Computed values

At the MACE-MPA-0 (machine-learned potential) level, TaWFe2Co8 (P-4m2) shows a shear modulus (VRH average) of 105.6 GPa, an aggregate Young's modulus Y (VRH) of 277.9 GPa, a second-order elastic constant C11 of 398.2 GPa, a second-order elastic constant C12 of 167.2 GPa, a second-order elastic constant C13 of 190.4 GPa and a second-order elastic constant C33 of 375.7 GPa.
At the r2SCAN+U level, defect pyrochlore CsFe2F6 (Pnma) shows an electron effective mass mn* (density of states) of 37 m_0, an effective DOS Nc (T = 300 K) of 5.7e+21 per cm³, a separation between the lowest conduction band and the next one of the same spin of 0.00 eV, a hole DOS effective mass of 33 m_0, an effective valence band density of states (300 K) of 4.8e+21 per cm³ and a VB1–VB2 splitting in the spin channel of the VBM of 0.00 eV.
According to HSE, Cu2WO5 (C2/m) has a computed Eg^dir of 3.38 eV and a computed Eg^SOC of 3.30 eV.
According to r2SCAN+U, Y3CoO6(110) (Cmc21) (O termination above Y) has an on-site magnetic moment μ of the outermost Co atoms of 2.78 μ_B.
According to HSE, NiIr2Zn (C2/m) has a computed electronic band gap of 0.00 eV.
At the r2SCAN+D3(BJ) level, SrN3F (P21/m) shows a ΔHf of -1.45 eV/atom.
According to GGA-PBEsol, Mg3Be3NiO8 (C2/m) has a hole effective mass (harmonic mean over directions) of 1.308 m_0 and a maximum zone-centre vibrational frequency of the computational cell of 717.4 cm-1.
At the r2SCAN+rVV10 level, ScPSe2S2 (P-1) shows a shear modulus of elasticity of 15.3 GPa, a modulus of elasticity of 38.1 GPa, a Poisson's ratio σ of 0.24, a ρ_calc of 3.54 g/cm3, a bulk modulus under hydrostatic loading of 21.6 GPa and a universal anisotropy index (5G_V/GR + KV/KR − 6) of 2.7.
According to HSE, Ba6ZrS8 (Fm-3m) has a computed electronic band gap of 3.16 eV.
According to phonons alone in PBEsol, at 300 K, LiTi5C4O2 (P-3m1) has a 300 K mean free path of conduction electrons of 20.2 nm.
According to r²SCAN, CeZn2Al2 (I4/mmm) has an average Ce Bader charge of 1.40 e, an average Zn Bader charge of -1.36 e and an average Al Bader charge of 0.66 e.
According to GGA-PBEsol, LaPd4Au (Cmmm) has a computed electronic band gap of 0.00 eV.
At the r2SCAN+U level, Li2PuTiF8 (I-4) shows a Ti-site Vzz of 9.31 ×10²¹ V/m², a ηQ(Ti) of 0.09, a magnitude of e²qQ/h at the Ti site of 55.6 MHz and a highest zero-field quadrupole resonance frequency of the Ti nuclei of 11.9 MHz.
According to r²SCAN, Ca2RhGa12 (P4/mmm) has a Ca 3d PDOS at EF (states/eV/Ca atom) of 0.32, a Rh 4d PDOS at EF (states/eV/Rh atom) of 0.29, a Ga 4s PDOS at EF (states/eV/Ga atom) of 0.039 and a Ga 4p PDOS at EF (states/eV/Ga atom) of 0.24.
According to r²SCAN, Fe3SnGe (R-3m) has a maximum ρλ over the transport axes of 18.5 ×10⁻¹⁶ Ω m² and a charge-current spin polarization Pj of 63 %.
At the r²SCAN level, SrCl2F8 (I422) shows a hull distance of 33 meV atom⁻¹, an atomization energy per atom of 2.65 eV/atom and a ρ_calc of 2.94 g/cm3.
According to r²SCAN, LaVO4 (P21/c) has an electronic dielectric constant of 4.19, an ionic dielectric constant ε_ion of 11.0, a refractive index n of 2.05, a birefringence of 0.137, a below-bandgap Fresnel reflectance of 0.118 and an electronic polarizability αe of 10.3 Å³ per formula unit.
At the r2SCAN+rVV10 level, AgSnTe2 (R-3m) shows a ΔHf of -0.21 eV/atom.
According to GGA-PBEsol, Cd2Zn2Se3Te (C2) (+1% biaxial strain in the (001) plane) has an atomic volume of 26.7 Å³ per atom.
According to r²SCAN, Ti4O5N2 (P-1) (temperature: 300) has a lattice thermal conductivity along the most conductive direction at room temperature (BTE, r2SCAN) of 3.79 W/(m K), a direction-averaged phonon thermal conductivity of the isotopically pure crystal at room temperature from the Boltzmann transport equation with r2SCAN of 3.32 W/(m K), a four-phonon scattering fraction for heat-carrying modes at room temperature from the Boltzmann transport equation with r2SCAN of 12.2 %, a phonon MFP at 50% of cumulative κL at room temperature from the Boltzmann transport equation with r2SCAN of 24.4 nm, an a-axis lattice thermal conductivity at room temperature (r2SCAN, phonon BTE) of 3.36 W/(m K) and a lattice thermal cond. κ_latt ∥ b (T = 300 K, r2SCAN, Boltzmann eq.) of 3.23 W/(m K).
According to r²SCAN, Ti8Sn (I4/mmm) (remark: metallic, and in good metals electrons carry most of the heat) has a B/G ratio of 2.51, a longitudinal elastic wave velocity (vl) of 5.69 km/s, a shear-wave speed cs of 2.90 km/s, a Debye sound velocity vD of 3.25 km/s, a θ_Debye of 372 K and a minimum lattice thermal conductivity κ_min of 0.94 W/(m K).
According to r²SCAN, GdHf2N3 (P-3m1) has a magnetic moment of 0.00 μB/atom.
At the HSE06+D3 level, Ho2CF2 (P-3m1) shows a ΔHf of -2.65 eV/atom.
According to r²SCAN, Mg15Ti2O14NF4 (P2/m) has a smallest principal plasma frequency ħω_p of 0.00 eV, an ωp,mid/ωp,max (principal values) of 1, a fraction of incident solar radiation absorbed by a flat surface of 79 %, a LSPR quality factor −ε′/ε″ (λ = 555 nm) of 0.00 and a R at 555 nm of 8 %.
At the r2SCAN with HSE06 band edges level, a Cs_Cd center in CsCdP3O9 (Pnma) (remark: further charges may be stable) shows a ZPL position for electron capture by a center of charge 0 of 4.57 eV, a structural relaxation energy after a defect of charge 0 captures an electron of 1.53 eV, a ⟨ħω⟩ (e⁻ capture, initial q = 0) of 80 meV, a classical electron capture barrier for charge state 0 of 1.51 eV, a peak emission energy Eem for electron capture at charge 0 (if radiative) of 3.04 eV and an emission FWHM at room temperature for electron capture in charge state 0 of 0.86 eV.
At the r²SCAN level, La2PtIn8 (P4/mmm) shows an average La Bader charge of 1.24 e, an average Pt Bader charge of -1.33 e and an average In Bader charge of -0.14 e.
At the r2SCAN+rVV10 level, 1T-SnSe2 (P-3m1) shows a computed width of the largest electronic gap close to EF of 0.901 eV and a computed energy gap between occupied and unoccupied states of 0.901 eV. In experiments on it, the band gap is 1.0 eV (CdI2 type (C6), indirect).
According to r²SCAN, PdHfF6 (R-3) has a hull distance of 36 meV atom⁻¹, an atomization energy per atom of 5.01 eV/atom, a ρ_calc of 5.45 g/cm3 and a ΔHf (incl. SOC) of -3.040 eV/atom.
According to r²SCAN, CoAuSnSe3 (Cmcm) has an atomic volume of 21.7 Å³ per atom.
At the r2SCAN shifted to the HSE06 gap + SOC level, Cs2CaCdBi2 (P-4m2) shows a no(589 nm) of 3.29 and a c-axis refractive index at 589 nm of 3.38.
According to r²SCAN, a V_Te[0] center in TeO2 (Fdd2) (Te-rich) has a formation energy before geometry optimization of 9.69 eV and a total magnetic moment change ΔM of 2 μ_B.
According to r²SCAN, YMn3Ge2 (P63/mmc) has a local magnetic moment on Y of -0.08 μ_B and a local magnetic moment on Ge of -0.08 μ_B.